DFT results

crystal; symmetry; functional; result
Cd5MgSe3Te3; P3m1; PET-MAD-S 1.6+D3(BJ) (machine-learned potential); unit cell volume (Z = 1) 373.5 Å³
hexagonal AlB5N6; P-62m; PET-OMat-S+D3(BJ) (machine-learned potential); "conventional cell volume 113.0 Å³; number of formula units Z 1"